crystal  space group  system  theory  remark  result
calcium manganese technetium oxide (CaMnTc₂O₆)  R3  -  DFT-r2SCAN  -  volume 11.4 Å³/atom
La2MnMoO6  P21/c  -  r2SCAN+U  -  computed least direct gap 1.40 eV
MnHgTe2  R3m  (11-20) surface, 9.1 Å film  PET-OMat-S (machine-learned potential)  not the ground state  surface energy 0.18 J/m2
CoCu intermetallic  P6₃/mmc  -  MACE-MPA-0 (machine-learned potential)  -  volume 11.4 Å³/atom
yttrium nickel silicide (Y₂Ni₃Si₆)  Cmmm  -  DFT-r2SCAN  -  computed band gap 0.00 eV
sodium nickel oxide (Na₂Ni₃O₆)  C2/m  -  DFT-r2SCAN  -  density 4.65 g/cm³; energy above competing phases -2 meV/atom; cohesive energy 4.33 eV/atom
La2NiBi4  Amm2  no spin  r2SCAN+rVV10  -  formation energy -0.66 eV/atom
TaNSe  P4/nmm  -  r2SCAN+rVV10  -  density 9.28 g/cm³; cohesive energy 6.27 eV/atom
RbO3Cl  R3m  neutral O vacancy, 35-atom cell  DFT-PBE  -  mean outward shift of the defect site's first shell of neighbours -0.080 Å; largest shift of a host atom 0.229 Å
CsAuICl₂  I4/mmm  -  DFT-HSE06  -  volume 39.0 Å³/atom
double perovskite Ba₂LuTaO₆  -  compare: mixture  DFT (LDA)  -  volume in LDA 14.13 Å³ per atom; formation energy in LDA -3.548 eV per atom
tantalum aluminum carbide (Ta₃AlC)  Pm3̄m  -  DFT-PBEsol  -  computed band gap 0.00 eV